Bi₇Ru₃O₁₈ (No. 8) by r²SCAN => net moment 0.00 μB/atom
AgAlSiS₄ (No. 82), -0.5% biaxial strain parallel to (001) by r²SCAN => lowest optical phonon at the zone centre (negative if imaginary) 65.20 cm⁻¹, mean electronic relative permittivity 4.961, long-wavelength refractive index (mean over directions) 2.227, birefringence (extraordinary less ordinary index) -0.008
calcium oxalate (No. 53), S(O) center, Wyckoff position 4h (0, 0.47, 0.18), at the chemical potential limit most favourable to the defect by r2SCAN with HSE06 band edges => formation energy with Fermi level in mid gap 0.82 eV
Mg₅InAl (No. 15) by r²SCAN => colour CIELAB (L*) 94, colour CIELAB (a*) 0.00, colour CIELAB (b*) -1, colour CIELAB (C*) 1
Sr3Rh2Ga4 (C2/m) by r²SCAN => nearest neighbours (Rh–Ga) 2.45 Å, nearest neighbours (Sr–Rh) 3.24 Å, nearest neighbours (Sr–Ga) 3.25 Å
Nd3NS3 (Pnma) by HSE06 => density 5.56 g/cm³, energy above competing phases -4 meV/atom
La7PdCl12 (P-1) by r2SCAN+rVV10 => net moment 0.15 μB/atom
Zr₂ZnAl (No. 47) by GAM => lowest optical phonon at the zone centre (negative if imaginary) 130.3 cm⁻¹
LiPuBr6 (C2/m) by r2SCAN+rVV10 => energy above hull 84 meV/atom, cohesive energy 3.12 eV/atom, density 4.97 g/cm³, formation energy with spin-orbit coupling -1.378 eV/atom
W₃RhB₃ (No. 63) by r²SCAN => interband ε2 (3 eV) 17, interband ε2 (5 eV) 13
CrGa₂ (No. 191) by GGA-PBEsol => elastic constant C33 199.8 GPa, elastic constant C44 23.97 GPa, largest spin moment on one atom 2.738 μB, magnetocrystalline anisotropy (positive for an easy axis) 0.043 meV/atom, magnetocrystalline anisotropy per volume (positive for an easy axis) 0.480 MJ/m³, orbital moment of the most magnetic element -0.009 μB
Ca₂ZnNi₂ (No. 71) by r²SCAN => lattice constant a 4.127 Å, lattice constant b 5.242 Å, lattice constant c 8.744 Å, density 4.616 g/cm³, mean distance to the nearest neighbour 2.666 Å, shortest distance from Zn to its first shell of neighbours 2.462 Å